Calculated properties

[HSE06+BSE] RbMgTlF4 [I4mm], +1.2% biaxial strain in the (001) plane: binding energy of the lowest zero-momentum exciton = 1.010 eV, E_opt (first bright exciton) = 4.428 eV, n(589 nm) with excitonic effects = 1.800
[HSE06+BSE] O2BrF [#9]: binding energy of the lowest zero-momentum exciton = 3.103 eV
[HSE06+BSE] MgSeO4 (magnesium selenate) [#82], ε_biax = -1.5% in the (001) plane: binding energy of the lowest zero-momentum exciton = 2.947 eV, E_opt (first bright exciton) = 4.727 eV, n(589 nm) with excitonic effects = 1.572
[G0W0+BSE] Cd2BiSbO6 [#146]: binding energy of the lowest zero-momentum exciton = 0.508 eV, E_opt (first bright exciton) = 3.053 eV, n(589 nm) with excitonic effects = 2.482
[HSE06+BSE] hexagonal gadolinium sesquioxide, ε_biax = +1.6% in the (11-20) plane (remark: doubtful): binding energy of the lowest zero-momentum exciton = 0.714 eV, n(589 nm) with excitonic effects = 2.086; vs lab value: unstrained Gd2O3 (C, Ia-3): refractive index 1.977 (at 589 nm)
[HSE06+BSE] Mg4Nb2O9 [#165]: binding energy of the lowest zero-momentum exciton = 1.018 eV, E_opt (first bright exciton) = 4.544 eV, n(589 nm) with excitonic effects = 2.065
[HSE06+BSE] SiCl3 [R-3], -0.8% biaxial strain in the (0001) plane (remark: doubtful: the k-points may have missed a band edge, or a crossing of bands): binding energy of the lowest zero-momentum exciton = 2.021 eV
[HSE06+BSE] NaAlSiS4 [#82]: binding energy of the lowest zero-momentum exciton = 0.812 eV, E_opt (first bright exciton) = 4.360 eV, n(589 nm) with excitonic effects = 2.266
[HSE06+BSE] SrCa2Te3(001) surface [#71], film 6.8 angstroms in thickness: binding energy of the lowest zero-momentum exciton = 0.676 eV, E_opt (first bright exciton) = 0.818 eV
[HSE06+BSE] ZnN6 [C2], -3% biaxial strain in the (001) plane: binding energy of the lowest zero-momentum exciton = 2.338 eV, n(589 nm) with excitonic effects = 1.837
[HSE06+BSE] N (elemental nitrogen) [#71], under an applied pressure of 4.5 GPa: binding energy of the lowest zero-momentum exciton = 4.811 eV, E_opt (first bright exciton) = 7.410 eV, energy at which optical absorption first reaches 10 per micrometre = 7.283 eV, reflectance (589 nm) = 4.647 %, n(589 nm) = 1.550; vs lab value: N2 (solid) at ambient pressure: refractive index 1.22 (4 K)
[HSE06+BSE] Cs2RbAlF6 [#148], keeping the Cs2RbRhF6 lattice: binding energy of the lowest zero-momentum exciton = 1.496 eV, n(589 nm) with excitonic effects = 1.507
[HSE06+BSE] Ba2CN2F2 [#164], keeping the Sr2CN2F2 lattice: binding energy of the lowest zero-momentum exciton = 1.262 eV, E_opt (first bright exciton) = 4.877 eV, n(589 nm) with excitonic effects = 1.787
[HSE06+BSE] thortveitite-type scandium digermanate: binding energy of the lowest zero-momentum exciton = 0.968 eV, E_opt (first bright exciton) = 5.466 eV, energy at which optical absorption first reaches 10 per micrometre = 5.520 eV, reflectance (589 nm) = 11.17 %, n(589 nm) = 2.004; vs lab value: refractive index 1.847
[HSE06+BSE] AlNbO4 (aluminum orthoniobate) [#119], ε_biax = -1% in the (001) plane: binding energy of the lowest zero-momentum exciton = 0.515 eV, E_opt (first bright exciton) = 2.587 eV
[HSE06+BSE] SrPbF6 (strontium hexafluoroplumbate(IV)) [#166], keeping the SrGeF6 lattice: binding energy of the lowest zero-momentum exciton = 1.481 eV, n(589 nm) with excitonic effects = 1.724